With r2SCAN+rVV10, we obtain for YPO4(100) on top of Ge4As2Te7(0001) a work of separation of 0.34 J/m², a closest atomic contact across the interface of 3.12 angstrom and an interfacial dipole energy of 0.07 eV.